Simulation summary

With HSE06, we obtain for triclinic C15H13MnN2O4 (No. 2) a theoretical band gap of 3.12 eV.
Calculations on monoclinic Rb3TaH8 (No. 15) with r2SCAN yield an energy above hull of 0.0 meV/atom, a cohesive energy of 2.68 eV/atom, a density of 3.86 g/cm³ and a formation energy with spin-orbit coupling of -0.275 eV/atom.